Computed values

Rb2PdCl4 [P4/mmm] was studied in AM05, where its volume of the conventional unit cell equals 222.1 Å³ and its number of atoms in the cell equals 7. YNbN2 [Pnma] was studied in r2SCAN meta-GGA, where its cell volume (16 atoms) equals 201.5 Å³ and its volume per atom equals 12.59 Å³. Pb2FeVO6 [Cm] was studied in r2SCAN+U, where its unit cell volume (20 atoms) equals 264.2 Å³. Ca2Cu3Si5 [No. 72] was studied in r2SCAN meta-GGA, where its cell volume V equals 645.2 Å³, its number of atoms in the cell equals 40 and its volume per atom equals 16.13 Å³.